Simulation summary

When Ba₂AsVN₄ (No. 99) (at the lattice parameters of Ba₂SbVN₄) is calculated with DFT-r2SCAN, the DOS near EF (about ±0.2 eV) is 0.170 states/eV per atom.
We ran DFT-r2SCAN on Co₂Si₃ (No. 164) and found that its DOS near EF (about ±0.2 eV) is 0.299 states/eV per atom.
When a (112̄0)-oriented surface of PtPd₃ (No. 187) (film thickness 8.2 Å) is calculated with optB88-vdW (remark: doubtful), the DOS near EF (about ±0.2 eV) is 2.189 states/eV per atom.
When InZnAs₂ (No. 10) (at the lattice parameters of InAuAs₂) is calculated with DFT-HSE06, the DOS near EF (about ±0.2 eV) is 0.380 states/eV per atom and the avg. Fermi velocity vF is 7.517 10⁵ m/s.